{"compound": "PdSn4", "space_group": "Ccce", "method": "PBE", "cell volume V (Z = 4) [Å³]": 498.3}
{"compound": "InBN2", "space_group": "Pmm2", "method": "rev-vdW-DF2", "cell volume V (16 atoms) [Å³]": 200.1}
{"compound": "Re3As7", "space_group": "Im-3m", "method": "r2SCAN+rVV10", "cell volume V (40 atoms) [Å³]": 673.6}
{"compound": "Sr3Pd2In9", "space_group": "Immm", "method": "r2SCAN", "cell volume V [Å³]": 714.6, "number of atoms in the cell": 28}
{"compound": "CF4", "space_group": "C2/c", "method": "HSE06+D3", "cell volume V (Z = 4) [Å³]": 268.3}
{"compound": "LaCo2Cu", "space_group": "Pmmn", "method": "r2SCAN", "cell volume V [Å³]": 145.4, "number of atoms in the cell": 8}
{"compound": "TiVC", "space_group": "I-42d", "method": "LDA", "cell volume V [Å³]": 276.2, "number of atoms in the cell": 24, "volume per atom [Å³]": 11.51}
{"compound": "Pd3Ag", "space_group": "Pm-3m", "method": "r2SCAN", "cell volume V (4 atoms) [Å³]": 61.70}
{"compound": "Cs2YbBrCl3", "space_group": "Immm", "method": "PBEsol", "cell volume V [Å³]": 497.8, "number of formula units Z": 2}
{"compound": "ordered PtSe1.5Te0.5", "space_group": "P3m1", "method": "r2SCAN+D3(BJ)", "cell volume V [Å³]": 130.0, "number of atoms in the cell": 6}
{"compound": "MoBiF6", "space_group": "R-3", "method": "MACE-MPA-0 (machine-learned potential)", "cell volume V (hexagonal axes) [Å³]": 432.7, "number of atoms in the cell": 24, "volume per atom [Å³]": 18.03}
{"compound": "ReTeS", "space_group": "F-43m", "method": "r2SCAN+rVV10", "cell volume V (Z = 16) [Å³]": 1025}
{"compound": "ScZr3Si4", "space_group": "Imm2", "method": "MACE-MPA-0 (machine-learned potential)", "cell volume V [Å³]": 281.6, "number of formula units Z": 2}
{"compound": "W2NiAl3", "space_group": "R-3m", "method": "r2SCAN", "cell volume V (hexagonal axes, Z = 3) [Å³]": 244.8, "volume per atom [Å³]": 13.60}
{"compound": "Y2SbSe", "space_group": "P4/mmm", "method": "PBEsol", "cell volume V (4 atoms) [Å³]": 104.0}
{"compound": "ZrSiO4", "space_group": "Cmcm", "method": "r2SCAN", "cell volume V (Z = 4) [Å³]": 297.6}
{"compound": "NaAgGa2S4", "space_group": "I-4", "method": "vdW-DF3-opt2", "cell volume V (16 atoms) [Å³]": 355.9}
{"compound": "Zr2Co2Sn", "space_group": "Cmmm", "method": "PBEsol", "cell volume V [Å³]": 170.1, "number of formula units Z": 2}
{"compound": "ordered Hg0.5Zn0.5O", "space_group": "I-42d", "method": "r2SCAN", "cell volume V [Å³]": 229.8, "number of atoms in the cell": 16}
{"compound": "SnS2", "space_group": "P42/mnm", "method": "PBEsol", "cell volume V [Å³]": 139.5, "number of atoms in the cell": 6}
{"compound": "YIn2AlN4", "space_group": "I4/mmm", "method": "MACE-MPA-0+D3(BJ) (machine-learned potential)", "cell volume V [Å³]": 195.3, "number of formula units Z": 2}
{"compound": "PdAu5Ag4", "space_group": "Cmmm", "method": "EAM (force field)", "cell volume V [Å³]": 332.2, "number of formula units Z": 2, "volume per atom [Å³]": 16.61}
{"compound": "Mg3ZnSe3Te", "space_group": "Cm", "method": "PBEsol+D3", "cell volume V [Å³]": 425.8, "number of formula units Z": 2}
{"compound": "BeO", "space_group": "P42/mnm", "method": "r2SCAN", "cell volume V (Z = 4) [Å³]": 56.96}